Simulation summary

[r2SCAN+rVV10] YSc3Te6 (Pm): energy of formation = -1.46 eV/atom
[CHGNet 0.3.0 (machine-learned potential)] HfBaAs2O8 (P-3m1, #164): lowest optical phonon at the zone centre (negative if imaginary) = 23.58 cm⁻¹
[r2SCAN+rVV10 with HSE06 band edges] hexagonal MoTe2(0001) covered by trigonal Ac2O3(0001): valence offset (film less substrate) = -0.707 eV, conduction offset (film less substrate) = 2.97 eV
[PET-OMat-S (machine-learned potential)] Li4IrCu (I422): lowest optical phonon at the zone centre (negative if imaginary) = 45.97 cm⁻¹